{"formula": "CaB2O4", "sg": "Pbcn", "xc": "r²SCAN0", "calculated minimum vertical gap between the valence and conduction bands [eV]": 8.41, "crystallographic density Dx [g/cm³]": 2.74, "formation energy with respect to competing phases [meV per atom]": 28, "lab value": "density = 2.715 g/cm³ (single crystal, X-ray density, X-ray diffraction)"}
{"formula": "a-Hf0.1667Si0.1667O0.6667", "case": "substitutional In on the Si site", "xc": "HSE", "remark": "this method missed its lab check; a learned potential made the glass", "trap level σ over sites (vertical transition 0 → -1, energies from Ev) [eV]": 0.23, "trap level σ over sites (vertical transition -2 → -1, energies from Ev) [eV]": 0.76, "trap level σ over sites (vertical transition -3 → -2, energies from Ev) [eV]": 0.53}